First-principles data

Compound  Space group  Method  Unit cell volume (hexagonal axes) [Å³]  Number of atoms in the cell  Volume per atom [Å³]
rhombohedral La2Cu6Ti7TaO24  No. 148  r2SCAN meta-GGA  1264  120  10.53